Calculated properties

## AgAuS in P21/m
r²SCAN+D3(BJ) results
volume of the conventional unit cell: 131.4 Å³
number of atoms in the cell: 6

## mercuric telluride in F-43m
OFR2 results
volume of the conventional unit cell (Z = 4): 276.6 Å³

## ilmenite-type ZnSiO3 in R-3
GGA-PBEsol results
volume of the conventional unit cell (hexagonal axes): 271.0 Å³
number of formula units Z: 6
volume per atom: 9.034 Å³

## NbRb3Se4 in I-43m
r²SCAN results
volume of the conventional unit cell (Z = 2): 581.1 Å³

## CdPd in P4/mmm
GGA-PBEsol results
volume of the conventional unit cell: 32.94 Å³
number of formula units Z: 1

## Sc2CF2 in R-3m
SevenNet-0+D3(BJ) (machine-learned potential) results
volume of the conventional unit cell (hexagonal axes): 194.3 Å³
number of atoms in the cell: 15
volume per atom: 12.95 Å³

## Ba2SrZr2O7 in Cc
r²SCAN results
volume of the conventional unit cell: 752.2 Å³
number of formula units Z: 4
volume per atom: 15.67 Å³

## copper metasilicate in P-62m
r²SCAN+U+rVV10 results
volume of the conventional unit cell: 190.3 Å³
number of atoms in the cell: 15

## TiMnLi2O4 in P4_122
r²SCANh results
volume of the conventional unit cell: 302.7 Å³
number of formula units Z: 4
volume per atom: 9.460 Å³

## GaSbSe4 in P-42c
LDA results
remark: doubtful: it relaxed to a cell whose proportions differ from the given one's by over 8%
volume of the conventional unit cell (12 atoms): 361.0 Å³
volume per atom: 30.09 Å³

## SnTiSrBaO6 in Pmmm
PET-MAD-S 1.6 (machine-learned potential) results
volume of the conventional unit cell: 130.6 Å³
number of atoms in the cell: 10
volume per atom: 13.06 Å³

## hexagonal close-packed ruthenium metal
GGA-PBEsol results
volume of the conventional unit cell (2 atoms): 26.65 Å³